Computed values

With HSE06 hybrid DFT, we obtain for Hf on In's site next to Mg on Zn's site in InGaZnO4 in P2/m (an ordered alloy) a complex binding energy for (Hf_In–Mg_Zn)[+] formed from Hf_In[+] + Mg_Zn[0] (positive if bound) of 0.06 eV. With r2SCAN+U, we obtain for Cu3O4Sn in I-42m, tetragonal a real relative permittivity (n² − k²) at 633 nm of 2.0 and an optical dielectric constant (imaginary part, 633 nm) of 2.4. Calculations on AuLiSn in P63/mmc, hexagonal with r2SCAN meta-GGA yield an unscreened free-carrier plasma energy ħω_p of 6.49 eV, a smallest principal value of unscreened ħω_p of 5.65 eV, a Q_LSP (−ε′/ε″) at 633 nm of 0.40, a fraction of incident sunlight absorbed by an opaque specimen of 30 %, a luminous transmittance of a 10 nm thick film of 20 % and a mean imaginary part of the interband dielectric function from 800 to 2500 nm of 29. With r2SCAN meta-GGA, we obtain for Zr2W2C3 in C2/m a mean imaginary part of the interband dielectric function from 800 to 2500 nm of 28. With r2SCAN meta-GGA, we obtain for B4CrNb in P6/mmm, hexagonal an EFG Vzz (Nb) of 4.22 ×10²¹ V/m², a η of the EFG at Nb of 0.00, a magnitude of CQ(Nb) of 32.7 MHz, a highest nuclear quadrupole resonance frequency of niobium of 5.44 MHz, an EFG Vzz (Cr) of 3.07 ×10²¹ V/m² and a η of the EFG at Cr of 0.00. With r2SCAN meta-GGA, we obtain for RuY10Zn3 in P63/mmc, hexagonal a Fermi-level DOS projected onto Y 4d orbitals (per eV per Y atom) of 0.85, a Fermi-level DOS projected onto Ru 4d orbitals (per eV per Ru atom) of 0.22 and a Fermi-level DOS projected onto Zn 3d orbitals (per eV per Zn atom) of 0.011. With r2SCAN meta-GGA, we obtain for AgF3Fr in I4/mcm, tetragonal an EFG Vzz (Fr) of 0.013 ×10²¹ V/m², a η of the EFG at Fr of 0.00, an EFG Vzz (Ag) of -9.89 ×10²¹ V/m² and a η of the EFG at Ag of 0.31. With r2SCAN meta-GGA, we obtain for BaGa4O7 in Pmn21, orthorhombic a mean αL (100 K) of 3.7 ppm/K, a mean αL (200 K) of 5.8 ppm/K, a mean αL (300 K) of 7.1 ppm/K, a mean αL (400 K) of 7.8 ppm/K, a mean αL (500 K) of 8.1 ppm/K and a mean αL (700 K) of 8.5 ppm/K. With r2SCAN+rVV10, we obtain for S2Sb2Te in R3m, rhombohedral a single-crystal elastic constant C11 of 91.1 GPa, a single-crystal elastic constant C12 of 30.9 GPa, a single-crystal elastic constant C13 of 19.9 GPa, a single-crystal elastic constant C33 of 39.0 GPa, a single-crystal elastic constant C44 of 17.6 GPa and a single-crystal elastic constant C14 of -9.1 GPa. Calculations on Nb2Ni in P63/mmc, hexagonal with DFT (PBEsol) yield an atomic volume of 15.2 Å3/atom. With r2SCAN meta-GGA, we obtain for NiB in P212121 a hyperbolic spectral bandwidth Δ(ħω) of 0.00 eV and a mean imaginary part of the interband dielectric function from 800 to 2500 nm of 42. With r2SCAN+rVV10 with HSE06 band edges, we obtain for the CuZn (110)/Al2O3 (100) (β-gallia type) interface a ΦBn of 3.00 eV. Calculations on MgO5SnZn3 in Imm2, orthorhombic with SevenNet-l3i5 (machine-learned potential) yield an enthalpy of formation of -1.53 eV/atom. Calculations on PuSn2F8 in C2/m with r2SCAN+rVV10 yield an energy above the hull (EAH) of 81 meV per atom, a cohesive energy Ec of 4.71 eV/atom, a density of 5.95 g cm⁻³ and a DFT+SOC formation energy of -3.101 eV/atom. With vdW-DF2, we obtain for a neutral missing Zr atom in ScSiZr in P4/nmm, tetragonal (24 atoms/cell) a DOS within ~0.4 eV of EF of 0.940 states/eV per atom. With r2SCAN+U, we obtain for PtCr2O6 in Pnnm (remark: may be too low, without LO-TO splitting) a maximum phonon frequency of 675 1/cm.